Simulation summary

Calculations on Bi-site Fe (Fe(Bi)) in monoclinic LaBiO₄ [C2/c] with r2SCAN with HSE06 band edges (remark: further charges may be stable) yield a trap level Et − Ev (+/0) of 1.43 eV and a trap depth Ec − Et (+/0) of 1.03 eV.

With DD-RSH-CAM, we obtain for the O vacancy (V(O)) in monoclinic gallium orthoniobate [C2/m] (site 4i at 0.14 0 0.02) a trap level Et − Ev (2+/0) of 4.61 eV, a trap depth Ec − Et (2+/0) of 1.89 eV, a trap level Et − Ev (0/−) of 4.72 eV and a trap depth Ec − Et (0/−) of 1.78 eV.

With PBE0, we obtain for Ga-site Li paired with the O vacancy (Li(Ga)–V(O)) in β-gallium sesquioxide a trap level Et − Ev (2+/+) of 1.01 eV, a trap level Et − Ev (+/0) of 1.35 eV and a trap level Et − Ev (0/2−) of 3.94 eV.

Calculations on interstitial Ge (Geᵢ) in orthorhombic TiGeO₄ [Cmmm] with r2SCAN with HSE06 band edges (remark: further charges may be stable) yield a trap level Et − Ev (4+/3+) of 2.39 eV and a trap depth Ec − Et (4+/3+) of 0.50 eV.

Calculations on the C vacancy (V(C)) in monoclinic C₁₅H₁₃F [Cc] (site 4a at 0.05 0.09 0.11) with DD-RSH-CAM (remark: further charges may be stable) yield a trap level Et − Ev (0/−) of 5.56 eV, a trap depth Ec − Et (0/−) of 0.27 eV, a trap level Et − Ev (−/2−) of 5.59 eV and a trap depth Ec − Et (−/2−) of 0.23 eV.

Calculations on the Ga vacancy (V(Ga)) in cubic ordered GaSb₀.₇₅As₀.₂₅ [P-43m] with r2SCAN+rVV10 with HSE06 band edges (remark: further charges may be stable) yield a trap level Et − Ev (−/2−) of 0.21 eV and a trap depth Ec − Et (−/2−) of 0.26 eV.

With r2SCAN+rVV10 with HSE06 band edges, we obtain for Cl on O's site in BiO(IO3) [Pca21] (site 4a at 0.15 0.7 0.23) a trap level Et − Ev (+/−) of 2.51 eV and a trap depth Ec − Et (+/−) of 1.03 eV.

Calculations on the N vacancy (V(N)) in sinoite (disilicon dinitride oxide) with DFT-r2SCAN (remark: v_N can rearrange into a lower defect) yield a trap level Et − Ev (−/2−) of 5.38 eV.

With DFT-HSE06, we obtain for Al-site Ge paired with the N vacancy (Ge(Al)–V(N)) in w-aluminium nitride (remark: Ge_Al–v_N(+4) may not be converged; at or just beyond a band edge in HSE06) a trap level Et − Ev (4+/3+) of -0.07 eV and a trap depth Ec − Et (4+/3+) of 5.67 eV.

With DFT-HSE06, we obtain for Zr-site Mn (Mn(Zr)) in monoclinic lanthanum zirconium oxide [C2/m] a trap level Et − Ev (2+/+) of 0.34 eV, a trap depth Ec − Et (2+/+) of 5.30 eV, a trap level Et − Ev (+/0) of 2.16 eV, a trap depth Ec − Et (+/0) of 3.48 eV, a trap level Et − Ev (0/−) of 2.34 eV and a trap depth Ec − Et (0/−) of 3.30 eV.

Calculations on F on O's site in Ga2Al2As2O9 [Pbam] (site 2c at 0 0.5 0) with r2SCAN with HSE06 band edges yield a trap level Et − Ev (+/−) of 3.76 eV and a trap depth Ec − Et (+/−) of 1.24 eV.

With r2SCAN+rVV10 with HSE06 band edges, we obtain for the Se vacancy (V(Se)) in orthorhombic CsAsSe₂ [Pbca] (site 8c at 0.14 0.03 0.42) (remark: further charges may be stable) a trap level Et − Ev (+/0) of 0.52 eV and a trap depth Ec − Et (+/0) of 1.48 eV.

Calculations on Al-site Au (Au(Al)) in Al₄₀O₆₀ glass (at.%) (mean over sites) with DFT-HSE06 (remark: this method failed its lab check; a learned potential made the glass; the carrier often lies away from the defect) yield a trap level Et − Ev (+/0) of 0.78 eV and a trap depth Ec − Et (+/0) of 4.68 eV.

With DFT-HSE06, we obtain for interstitial H in monoclinic Dy2O3 [C2/m] (remark: 4f levels left out) a trap level Et − Ev (+/−) of 3.44 eV and a trap depth Ec − Et (+/−) of 2.12 eV.

Calculations on O-site N (N(O)) in orthorhombic Ti₃GeO₈ [C222] (site 4g at 0 0.2 0) with DFT-HSE06 (remark: further charges may be stable) yield a trap level Et − Ev (3+/2+) of 1.13 eV, a trap depth Ec − Et (3+/2+) of 2.83 eV, a trap level Et − Ev (2+/−) of 1.91 eV and a trap depth Ec − Et (2+/−) of 2.05 eV.

With DFT-HSE06, we obtain for W-site Ho (Ho(W)) in hexagonal tungsten sulfide selenide [P-6m2] (site 1a at 0 0 0) (remark: further charges may be stable; 4f levels left out) a trap level Et − Ev (0/−) of 0.09 eV and a trap depth Ec − Et (0/−) of 1.09 eV.

With DD-RSH-CAM, we obtain for Li-site Mg (Mg(Li)) in cubic K₂LiGaF₆ [Fm-3m] a trap level Et − Ev (+/−) of 10.91 eV and a trap depth Ec − Et (+/−) of 2.54 eV.

Calculations on Pd on Zr's site in amorphous ZrO2 (mean over sites) with DFT-HSE06 (remark: this method failed its lab check; a learned potential made the glass) yield a trap level Et − Ev (2−/3−) of 3.76 eV, a trap depth Ec − Et (2−/3−) of 1.45 eV, a trap level Et − Ev (3−/4−) of 3.77 eV, a trap depth Ec − Et (3−/4−) of 1.44 eV, a trap level Et − Ev (+/−) of 1.49 eV and a trap depth Ec − Et (+/−) of 3.72 eV.

With r2SCAN with HSE06 band edges, we obtain for interstitial H in Li2TaNbO6 [R3] a trap level Et − Ev (+/0) of 4.20 eV and a trap depth Ec − Et (+/0) of 0.90 eV.

Calculations on Ba vacancy in Ba2GeTe2Se2 [P21/m] (site 2e at 0.23 0.25 0.56) with r2SCAN+rVV10 with HSE06 band edges yield a trap level Et − Ev (−/2−) of 0.60 eV and a trap depth Ec − Et (−/2−) of 0.95 eV.

Calculations on Zn-site Fe (Fe(Zn)) in cubic ZnBe₃Se₄ [P-43m] with r2SCAN with HSE06 band edges (remark: further charges may be stable) yield a trap level Et − Ev (+/0) of 0.83 eV, a trap depth Ec − Et (+/0) of 2.73 eV, a trap level Et − Ev (0/−) of 2.59 eV and a trap depth Ec − Et (0/−) of 0.97 eV.

With DFT-r2SCAN, we obtain for Ga-site C paired with Ga-site C (C(Ga)–C(Ga)) in hexagonal gallium mononitride a trap level Et − Ev (3+/2+) of -0.27 eV, a trap level Et − Ev (2+/+) of 1.86 eV, a trap level Et − Ev (+/0) of 2.07 eV, a trap level Et − Ev (0/−) of 2.19 eV and a trap level Et − Ev (−/2−) of 2.47 eV.

Calculations on the O vacancy paired with the H interstitial (V(O)–Hᵢ) in monoclinic hafnium(IV) oxide with DFT-HSE06 yield a trap level Et − Ev (−/2−) of 5.43 eV and a trap depth Ec − Et (−/2−) of 0.25 eV.

Calculations on O on S's site in ternary skutterudite Ge3Ir2S3 [R-3] (site 18f at 0.03 0.19 0.83) with r2SCAN with HSE06 band edges yield a trap level Et − Ev (0/−) of 1.25 eV, a trap depth Ec − Et (0/−) of 0.34 eV, a trap level Et − Ev (−/2−) of 1.40 eV and a trap depth Ec − Et (−/2−) of 0.19 eV.

Calculations on O-site Cl (Cl(O)) in tetragonal tungsten(VI) oxytetrafluoride [I4] with DFT-HSE06 (remark: further charges may be stable) yield a trap level Et − Ev (+/0) of 4.06 eV and a trap depth Ec − Et (+/0) of 2.22 eV.

With DFT-HSE06, we obtain for N-site S (S(N)) in rhombohedral strontium cyanate [R3c] (site 18b at 0.02 0.12 0.64) a trap level Et − Ev (+/0) of 3.86 eV, a trap depth Ec − Et (+/0) of 1.52 eV, a trap level Et − Ev (0/−) of 5.10 eV and a trap depth Ec − Et (0/−) of 0.28 eV.

With r2SCAN with HSE06 band edges, we obtain for interstitial Ag (Agᵢ) in monoclinic Ag₂Ti₄O₉ [C2/m] a trap level Et − Ev (+/0) of 3.05 eV and a trap depth Ec − Et (+/0) of 0.12 eV.

With DD-RSH-CAM, we obtain for interstitial H in InSbS3 [Pnma] a trap level Et − Ev (+/−) of 2.00 eV and a trap depth Ec − Et (+/−) of 0.24 eV.

Calculations on Hf-site Ti paired with the O vacancy (Ti(Hf)–V(O)) in tetragonal hafnium(IV) silicate [I4₁/amd] with DFT-HSE06 (remark: some electrons of Ti_Hf–v_O(-3) may be the host's own) yield a trap level Et − Ev (2−/3−) of 6.94 eV and a trap depth Ec − Et (2−/3−) of 0.30 eV.

With DFT-HSE06, we obtain for Te-site N (N(Te)) in stannite Cu₂CdSiTe₄ [I-42m] a trap level Et − Ev (0/−) of 0.04 eV and a trap depth Ec − Et (0/−) of 1.25 eV.

Calculations on the Cs vacancy (V(Cs)) in monoclinic CsGaSe₃ [P2₁/c] with r2SCAN+rVV10 with HSE06 band edges (remark: further charges may be stable) yield a trap level Et − Ev (0/−) of 0.65 eV and a trap depth Ec − Et (0/−) of 2.08 eV.

Calculations on Sc-site Zr (Zr(Sc)) in orthorhombic Y₃ScO₆ [Cmc2₁] with r2SCAN with HSE06 band edges yield a trap level Et − Ev (+/0) of 4.44 eV and a trap depth Ec − Et (+/0) of 0.96 eV.